First-principles data

| crystal | symmetry | system | method | remark | result |
|---|---|---|---|---|---|
| Sc8CS3 | R-3m, #166 | - | r2SCAN meta-GGA | - | hyperbolic window width 0.00 eV; mean ε2 over 800–2500 nm (interband only, no Drude term) 29 |
| yttrium scandate (YScO3) | Ibca, #73 | - | r2SCAN meta-GGA | - | B/G 2.20; vl 7.59 km/s; speed of sound (transverse waves) 4.04 km/s; Debye velocity 4.51 km/s; Debye temperature TD 566 K; minimum lattice thermal conductivity κ_min 1.5 W/mK |
| ZrSnS2 | P63/mmc | - | HSE06 hybrid DFT | - | magnitude of the largest Zr magnetic moment within atomic spheres 0.32 μ_B |
| Cu2ZnSnS4 | I-42m | Sn on Zn's site | r2SCAN with HSE06 band edges | further charges may be stable | (+1/+2) CTL above the VBM 0.54 eV; (+1/+2) CTL below the CBM 0.62 eV; (0/+1) CTL above the VBM 0.80 eV; (0/+1) CTL below the CBM 0.36 eV |
| magnesium cobalt chromium oxide (MgCoCr4O8) | I-4m2, #119 | - | r2SCAN+U | - | energy above hull (E_hull) 1 meV per atom; theoretical density 4.79 g/cc |
| lanthanum bismuth oxide (LaBiO4) | P21/c, #14 | p-type carriers | r2SCAN + spin-orbit coupling | The undoped crystal's own electrons and holes change the coefficient by 10 μV/K or more up to 10¹⁸ per cm³ at 900 K, and the second set's often at heavier doping and lower temperature too. Those values hang on the gap, and on giving electrons and holes the same relaxation time. r2SCAN usually makes a gap too narrow. HSE06 gives these bands a gap of 2.23 eV | thermopower at 900 K for a doping level of 1e+18 cm⁻³ 720 uV/K; thermopower at 900 K for a doping level of 1e+19 cm⁻³ 612 uV/K; thermopower at 900 K for a doping level of 1e+20 cm⁻³ 414 uV/K; thermopower at 900 K for a doping level of 1e+21 cm⁻³ 220 uV/K |
| CuSc2(P2O7)2 | P21/c | - | r2SCAN meta-GGA | - | energy above hull (E_hull) 0.0 meV per atom; cohesive energy Ec 5.77 eV atom⁻¹; theoretical density 2.87 g/cc |
| C20H18 | C2, #5 | ε_biax = +3.6% in the (001) plane | rVV10 | - | harmonic average of the effective mass of holes over crystal directions 3.147 mₑ; strain energy 0.679 meV per atom; mean in-plane stress (negative in compression) 0.309 GPa |
| Ge3Te2Se | P3m1, #156 | p-type carriers | r2SCAN + spin-orbit coupling | The undoped crystal's own electrons and holes change the coefficient by 10 μV/K or more up to 10¹⁸ per cm³ at 600 K and up to 10¹⁹ at 900 K, and the second set's often at heavier doping and lower temperature too. Those values, of which some even have their sign reversed, hang on the gap, and on giving electrons and holes the same relaxation time. r2SCAN usually makes a gap too narrow. HSE06 gives these bands a gap of 0.57 eV | thermopower at 900 K for a doping level of 1e+18 cm⁻³ -70 uV/K; thermopower at 900 K for a doping level of 1e+19 cm⁻³ 177 uV/K; thermopower at 900 K for a doping level of 1e+20 cm⁻³ 241 uV/K; thermopower at 900 K for a doping level of 1e+21 cm⁻³ 101 uV/K |
| a-Ge46Ga12As11Se31 | - | - | r2SCAN+rVV10 | a learned potential made the glass; this method failed its lab check; its conductivities tend to be low | thermal conductivity at 300 K from Allen-Feldman theory 0.257 W/mK; thermal diffusivity coefficient at 300 K 0.162 mm²/s |
| PdFe8Pt3 intermetallic | P2/m, #10 | - | DFT (PBEsol) | - | longitudinal wave velocity of the polycrystalline aggregate 4.761 km/s; transverse wave speed cT in a polycrystalline solid 2.267 km/s; Debye characteristic temperature from elastic data 325.1 K |
| BiAsTeSe2 | R3m, #160 | - | HSE06 hybrid DFT | - | computed Eg^dir 0.69 eV; computed band-gap energy (incl. SOC) 0.24 eV; computed minimum vertical band gap in the presence of SOC 0.24 eV |
| Ti3V3C5N | P4/mmm, #123 | - | optB88-vdW | - | average DOS within approximately ±0.4 eV of the Fermi level 0.487 states/eV per atom |
| magnesium vanadium boride (MgVB4) | P6/mmm, #191 | - | r2SCAN meta-GGA | - | bulk elastic modulus 194 GPa |
| calcium tantalum oxide (CaTa4O11) | P6322, #182 | p-type carriers | HSE06 + spin-orbit coupling | - | thermopower at 300 K for a doping level of 1e+18 cm⁻³ 535 uV/K; thermopower at 300 K for a doping level of 1e+19 cm⁻³ 340 uV/K; thermopower at 300 K for a doping level of 1e+20 cm⁻³ 172 uV/K; thermopower at 300 K for a doping level of 1e+21 cm⁻³ 92 uV/K |
| Nd3Si2O8Cl | C2/c, #15 | at a temperature of 600 K | r2SCAN meta-GGA | - | lattice thermal conductivity (κl) along [100] 1.0 W/mK; lattice thermal conductivity along [010] 1.1 W/mK; lattice thermal conductivity κl in the c direction 1.4 W/mK |
| tungsten molybdenum chromium nitride (W2MoCrN4) | P-6m2, #187 | (11-20) surface plane, 7.0 Å thin film | WC | - | electron work function 4.22 eV |
| Mn4GaAl3 | Pmmm | - | r2SCAN meta-GGA | - | largest spin magnetic moment in an atom-centered sphere 3.31 μ_B |
| CuSO4·3H2O | Cc, #9 | - | r2SCAN meta-GGA | - | C46 3.8 GPa |
| thallium thulium neptunium selenide (Tl2TmNpSe4) | P2/m, #10 | - | r2SCAN+rVV10 | - | CBM effective mass 0.66 mₑ |
| trirutile LiNbWO6 | - | electrons in the conduction band | r2SCAN + spin-orbit coupling | - | maximum S²σ/τ at 300 K 32 ×10¹⁰ W/(m K² s); maximum S²σ/τ at 600 K 51 ×10¹⁰ W/(m K² s); maximum S²σ/τ at 900 K 59 ×10¹⁰ W/(m K² s) |
| strontium cerium copper selenide (SrCeCuSe4) | P21/m, #11 | - | r2SCAN+rVV10 | - | DOS at EF 0.52 per eV per atom |
| magnesium lutetium nitride (MgLu2N) | P63/mmc, #194 | - | PET-OMat-S (machine-learned potential) | - | softest optical mode frequency at q = 0 (negative if unstable) 20.84 cm⁻¹ |
| ZnAlAsSe | R3m, #160 | p-type carriers | HSE06 + spin-orbit coupling | - | thermopower at 600 K for a doping level of 1e+18 cm⁻³ 570 uV/K; thermopower at 600 K for a doping level of 1e+19 cm⁻³ 376 uV/K; thermopower at 600 K for a doping level of 1e+20 cm⁻³ 204 uV/K; thermopower at 600 K for a doping level of 1e+21 cm⁻³ 86 uV/K |
| lithium calcium nitride (LiCaN) | Pnma, #62 | at a temperature of 600 K | r2SCAN meta-GGA | - | heat-carrier mean free path (median) 9.6 nm; thermal-conductivity-weighted median phonon group velocity 3.9 km/s; median phonon lifetime (heat-carrying modes) 2.2 ps |
| CuAu3(111) (Pm-3m) grown on ZnGeO3(0001) (R-3) | - | - | r2SCAN+rVV10 | - | shortest distance across the interface 2.68 angstrom; interface dipole 0.15 eV |
| BeCr2O4 | Pnma | - | r2SCAN+U | - | maximum phonon wavenumber 991 cm⁻¹; ωLO,max at Γ 988 cm⁻¹; mean vibrational frequency 486 cm⁻¹; equivalent Debye temperature for the first phonon frequency moment 931 K; maximum phonon gap 83 cm⁻¹; ZPVE 90.3 meV per atom |
| MgNiCuZn intermetallic | F-43m, #216 | - | r2SCAN meta-GGA | - | electron occupation of the 3d subshell per nickel atom 9.1; barycentre of the filled part of the Ni 3d band referenced to the Fermi energy -1.58 eV; electron occupation of the 3d subshell per copper atom 9.8; barycentre of the filled part of the Cu 3d band referenced to the Fermi energy -3.35 eV; electron occupation of the 3d subshell per zinc atom 10; barycentre of the filled part of the Zn 3d band referenced to the Fermi energy -7.37 eV |
| Sc3Te2S2 | C2/m, #12 | - | r2SCAN meta-GGA | - | percent change in lattice parameter a per 1% change in volume 0.28; per cent change in b-axis length for a unit-cell volume change of 1 per cent 0.33; percent c-axis strain at 1% volumetric strain 0.39 |
| copper tantalum oxide (Cu2Ta4O11) | C2/c, #15 | - | the study of doping limits (r2SCAN, against HSE06's band edges) | - | n-type doping limit below the CBM 2.02 eV; p-type dopability limit above the valence band edge 0.60 eV |
| Sc2HfTe4 | C2/m | - | r2SCAN+rVV10 | - | principal component of the electric field gradient at the scandium site -2.44 ×10²¹ V/m²; η of the EFG at Sc 0.01; Sc quadrupolar coupling constant CQ (absolute value) 13.0 MHz; highest NQR transition frequency for Sc 2.79 MHz; principal component of the electric field gradient at the hafnium site -18.5 ×10²¹ V/m²; η of the EFG at Hf 0.83 |
| silver manganese indium telluride (AgMnInTe3) | Cm, #8 | - | r2SCAN+rVV10 | - | energy above hull (E_hull) 21 meV per atom; cohesive energy Ec 3.18 eV atom⁻¹; theoretical density 5.62 g/cc; ΔEf with SOC -0.378 eV atom⁻¹ |